{"formula": "Mg3PdAu", "sg": "Cmcm", "xc": "DFT-r2SCAN", "bare conduction-electron plasma energy Ep [eV]": 6.77, "smallest eigenvalue of the unscreened plasma frequency tensor [eV]": 5.65, "lowest plasmon energy [eV]": 8.28, "−ε1/ε2 at 633 nm": 1.0, "fraction of incident sunlight absorbed by an opaque specimen [%]": 22, "VLT (10 nm film) [%]": 31}
{"formula": "orthorhombic AlGe", "sg": "Imm2", "xc": "DFT-r2SCAN", "interband part of Im ε(ω) at a photon energy of 3 eV": 20, "interband part of Im ε(ω) at a photon energy of 5 eV": 8.2}
{"formula": "monoclinic BiInS", "sg": "C2/m", "xc": "HSE06 + SOC", "undoped Seebeck coefficient at 300 K [μV K⁻¹]": -84, "undoped Seebeck coefficient at 600 K [μV K⁻¹]": -37, "undoped Seebeck coefficient at 900 K [μV K⁻¹]": -20}
{"formula": "UP2S7", "sg": "Fddd", "case": "at 300 K", "xc": "r2SCAN+rVV10", "median mean free path Λ of thermal energy carriers [nm]": 61, "median group velocity of heat-carrying phonons [km s⁻¹]": 1.9, "median phonon scattering time for heat-carrying modes [ps]": 29}
{"formula": "AgMg2WO6", "sg": "P21/c", "xc": "DFT-r2SCAN", "bulk modulus B [GPa]": 137}
{"formula": "rhombohedral ScWF6", "sg": "R-3", "xc": "r2SCAN+U", "F_vib(50 K) [meV atom⁻¹]": 51, "F_vib(100 K) [meV atom⁻¹]": 48, "F_vib(200 K) [meV atom⁻¹]": 35, "F_vib(298 K) [meV atom⁻¹]": 13, "F_vib(600 K) [meV atom⁻¹]": -95, "F_vib(1000 K) [meV atom⁻¹]": -294}
{"formula": "tetragonal NbP(001)/zinc-blende BN(110) junction", "xc": "r2SCAN+rVV10", "shortest interatomic distance across the interface [Å]": 2.14}
{"formula": "hexagonal Na2MgNbS2F3", "sg": "P-6m2", "xc": "DFT-r2SCAN", "bulk modulus B [GPa]": 73}
{"formula": "h-BN", "sg": "P63/mmc", "case": "neutral B vacancy", "xc": "r2SCAN+rVV10", "total magnetic moment difference (cell with one vacancy minus perfect cell) [μ_B]": 1}
{"formula": "tetragonal Sr2GaAl7", "sg": "P-4m2", "xc": "DFT-r2SCAN", "formation energy [eV atom⁻¹]": -0.3}
{"formula": "cubic NbPt7", "sg": "Fm-3m", "xc": "PET-OMat-S (machine-learned potential)", "V/N [Å³ per atom]": 16}
{"formula": "tetragonal CuZn2GaS4", "sg": "I-42m", "case": "neutral sulfur-site vacancy, S-rich", "xc": "DFT-r2SCAN", "formation energy before relaxation [eV]": 4.25, "total magnetic moment change ΔM [μ_B]": 0.0}
{"formula": "tetragonal SrRhGeSi2", "sg": "I4mm", "xc": "DFT-r2SCAN", "main component Vzz of the EFG tensor at Sr [×10²¹ V/m²]": 1.28, "EFG asymmetry parameter η at the Sr site": 0.00, "magnitude of e²qQ/h at the Sr site [MHz]": 9.42, "position of the highest-frequency peak in the strontium NQR spectrum [MHz]": 1.57, "main component Vzz of the EFG tensor at Rh [×10²¹ V/m²]": -1.79, "EFG asymmetry parameter η at the Rh site": 0.00}
{"formula": "KAlS2", "sg": "Ama2", "xc": "DFT (LDA)", "V/N [Å³ per atom]": 27}
{"formula": "triclinic Ge7Si9", "sg": "P1", "xc": "DFT-r2SCAN", "calculated energy gap [eV]": 0.7}
{"formula": "orthorhombic K2HgSnTe2Se2", "sg": "Fmm2", "xc": "r2SCAN+rVV10", "calculated energy gap [eV]": 1.2}
{"formula": "thortveitite-type scandium pyrogermanate", "sg": "C2/m", "case": "substitutional iron impurity at the scandium site", "xc": "DFT-HSE06", "remark": "further charges may be stable; The perfect crystal gains by a distortion that a defect or a carrier set off in another calculation, so it is probably unstable at 0 K, and these numbers are for the undistorted form", "transition level (3+/+) above Ev [eV]": 0.43, "transition level (3+/+) below Ec [eV]": 5.90, "donor level (+/0) above Ev [eV]": 0.65, "donor level (+/0) below Ec [eV]": 5.68, "acceptor level (0/-) above Ev [eV]": 3.58, "acceptor level (0/-) below Ec [eV]": 2.75}
{"formula": "Rb6Si2O7", "sg": "P21/c", "xc": "DFT-r2SCAN", "formation energy [eV atom⁻¹]": -2.3}
{"formula": "beta-gallium oxide", "sg": "C2/m", "case": "substitutional fluorine impurity at the oxygen site adjacent to a gallium-site vacancy", "xc": "DFT-HSE06", "remark": "another spin is within 0.1 eV", "M_tot (q = +1) [μ_B]": 3}
{"formula": "cubic Cs2LiPuF6", "sg": "Fm-3m", "xc": "DFT-r2SCAN", "magnetic moment on the plutonium atom [μ_B]": 4.37}
{"formula": "orthorhombic MnFeGaO4", "sg": "Imma", "xc": "r2SCAN+U", "hole effective mass along the a axis [m₀]": 0.64, "hole eff. mass (c direction) [m₀]": 1.7, "m*h,b [m₀]": 5.6}
{"formula": "SrRhC2", "sg": "Amm2", "xc": "DFT-r2SCAN", "formation energy [eV atom⁻¹]": -0.2}
{"formula": "monoclinic Ca3Ge2P4", "sg": "P21/c", "case": "(100) facet, top layer Ca (out of CaGe), then a half-occupied layer of P, Ge, 2 Ca, Ge (out of CaGe) and P", "xc": "DFT-r2SCAN", "surface formation energy [J m-2]": 1.0}
{"formula": "triclinic La2SiO4(CO3)", "sg": "P-1", "case": "holes", "xc": "r2SCAN + SOC", "thermopower S with 1e+18 carriers/cm³ at 300 K [μV K⁻¹]": 635, "thermopower S with 1e+19 carriers/cm³ at 300 K [μV K⁻¹]": 438, "thermopower S with 1e+20 carriers/cm³ at 300 K [μV K⁻¹]": 245, "thermopower S with 1e+21 carriers/cm³ at 300 K [μV K⁻¹]": 86}
{"formula": "Y2NiAl", "sg": "P4/mmm", "xc": "SevenNet-l3i5 (machine-learned potential)", "V/N [Å³ per atom]": 21}
{"formula": "tetragonal Y3Rh2Ga", "sg": "P4/mmm", "xc": "DFT-r2SCAN", "elastic tensor component C11 [GPa]": 138, "elastic tensor component C12 [GPa]": 89.9, "elastic tensor component C13 [GPa]": 72.9, "elastic tensor component C33 [GPa]": 124, "elastic tensor component C44 [GPa]": 36.8, "elastic tensor component C66 [GPa]": 44.9}
{"formula": "orthorhombic LaFe2Al3", "sg": "Cmcm", "xc": "DFT-r2SCAN", "lanthanum 5d occupation number per atom": 2.3, "centre of gravity of the occupied La 5d states with respect to the Fermi energy [eV]": -2.06, "lanthanum 4f occupation number per atom": 0.2, "centre of gravity of the occupied La 4f states with respect to the Fermi energy [eV]": -1.43, "iron 3d occupation number per atom": 6.8, "centre of gravity of the occupied Fe 3d states with respect to the Fermi energy [eV]": -2.31}
{"formula": "cubic OsIr3Al4", "sg": "Im-3m", "case": "spin-orbit: if heavy", "xc": "the Boltzmann equation for a metal (on r2SCAN's electron-phonon coupling, with PBEsol's spin-orbit correction)", "ρph(300 K) from r2SCAN with any SOC correction [uOhm cm]": 2.34, "ρph(300 K) along the best-conducting direction (r2SCAN, SOC-corrected where applicable) [uOhm cm]": 2.34, "resistivity along the most resistive direction divided by that along the least resistive (r²SCAN, any spin-orbit correction included)": 1.00, "electron mean free path λ at 300 K (r2SCAN, with any SOC correction) [nm]": 76.3, "r2SCAN Drude scattering time τ of electrons at 300 K, including any SOC correction [fs]": 69.5, "ρ(300 K) for 8 nm × 8 nm wire (r2SCAN, SOC-corrected where applicable) [uOhm cm]": 21.6}
{"formula": "calcite-type zinc carbonate", "case": "interstitial lithium atom", "xc": "r2SCAN with HSE06 band edges", "remark": "further charges may be stable", "donor level (+/0) above Ev [eV]": 4.48, "donor level (+/0) below Ec [eV]": 1.34}
{"formula": "orthorhombic AgNiSnS4", "sg": "Imma", "xc": "DFT-r2SCAN", "main component Vzz of the EFG tensor at Ag [×10²¹ V/m²]": 5.73, "EFG asymmetry parameter η at the Ag site": 0.89, "main component Vzz of the EFG tensor at Ni [×10²¹ V/m²]": 0.94, "EFG asymmetry parameter η at the Ni site": 0.12, "magnitude of e²qQ/h at the Ni site [MHz]": 3.67, "position of the highest-frequency peak in the nickel NQR spectrum [MHz]": 1.84}
{"formula": "Sr4Bi2O", "sg": "I4/mmm", "case": "(101) surface, ending in SrO over Sr and, on the other side, ending in Sr over Bi", "xc": "r2SCAN+rVV10", "average surface energy [J m-2]": 0.78, "E_CBM − ESS (lowest unoccupied surface state) [eV]": 0.24, "mean tensile surface stress averaged over in-plane directions [N/m]": 0.1}
{"formula": "InAlCl6", "sg": "C2", "case": "+1.5% uniaxial strain along [100], other dimensions held", "xc": "DD-PBE0", "strong optical absorption onset E_onset at 10 μm⁻¹ [eV]": 6.877, "R(589 nm) [%]": 7.170, "RI at 589 nm": 1.731, "Im(ñ) at 589 nm": 0.000, "RI at 193 nm": 2.032, "Im(ñ) at 193 nm": 0.000}